Computed values

HSE06 hybrid DFT gives germanium substituting for silicon next to a silicon antisite on the carbon site in 4H-carborundum (remark: Ge_Si–Si_C(+1) can rearrange into a lower defect) a total magnetization for charge state q = +1 of 1 μ_B.

HSE06 hybrid DFT predicts that aluminum substituting for hafnium next to tantalum substituting for hafnium in hafnium zirconate [Pc] (alloy in an ordered configuration) (remark: another spin is within 0.1 eV) has a total magnetization for charge state q = -2 of 2 μ_B.

HSE06 hybrid DFT gives Zn on Ga's site next to a vacancy of O in beta-Ga2O3 [C2/m] a total magnetization for charge state q = +1 of 0 μ_B and a total magnetization for charge state q = -1 of 0 μ_B.

HSE06 hybrid DFT gives a vacancy on the indium sublattice next to hydrogen in an interstitial position in bixbyite indium sesquioxide (remark: the host may rearrange around v_In–H_i(+2)) a total magnetization for charge state q = +2 of 2 μ_B.

HSE06 hybrid DFT gives aluminum substituting for zirconium next to magnesium substituting for zirconium in baddeleyite (zirconium oxide) a total magnetization for charge state q = -3 of 0 μ_B.

HSE06 hybrid DFT predicts that strontium substituting for lanthanum next to zirconium substituting for lanthanum in hexagonal lanthanum(III) oxide (remark: the host may rearrange around Sr_La–Zr_La(-1)) has a total magnetization for charge state q = -1 of 1 μ_B.

HSE06 hybrid DFT predicts that substitutional selenium next to a vacancy in elemental silicon (remark: another spin is within 0.1 eV) has a total magnetization for charge state q = 0 of 2 μ_B.